Calculated properties

DFT-HSE06 gives BaZrF6 (barium zirconium fluoride) in Cmme (-1.5% biaxial strain parallel to (001)) a longest distance from Zr to its first shell of neighbours of 2.211 Å and a strain normal to the (001) plane of 1.900 %.